Calculations on RuTiSr4O8 (Cmmm) with DFT (PBEsol) yield a density of states within about 0.4 eV of the Fermi energy of 0.266 states/eV per atom, a spin polarisation near the Fermi level of -86.18 % and a mixing energy relative to Sr2TiO4 and Sr2RuO4 in the I4/mmm structure of -0.520 meV per atom.
Calculations on AgBiPdS3 (P212121) with r2SCAN meta-GGA yield an E_above_hull of 13 meV per atom, a cohesive energy of 3.38 eV atom⁻¹, a mass per unit volume of 6.52 g/cc and a heat of formation with spin-orbit effects included of -0.313 eV atom⁻¹.
Calculations on Bi3Ca5O (I4/mcm) with r²SCAN+rVV10 yield an incompressibility of 42 GPa.
Calculations on InHg2TlF8 (P-1) with r²SCAN shifted to the HSE06 gap yield a n∞ of 1.75, an electronic contribution to the dielectric constant of 3.06, a n(589 nm) of 1.81, a static electronic birefringence of 0.087, a birefringence value (Δn) at λ = 589 nm of 0.093 and a Vd of 15.